compound & functional & maximum acousto-optic figure of merit M_2 for longitudinal waves [10⁻¹⁵ s³/kg] & largest Brillouin scattering figure of merit n⁷p²/ρv [10⁻⁹ m² s/kg] & dn_avg/dP [10⁻³ per GPa] & stress-optical constant C_max [per TPa] \\
\hline
chalcopyrite CdSiP₂ & r2SCAN+rVV10 & 16.69 & 158 & -3.42 & 39.06 \\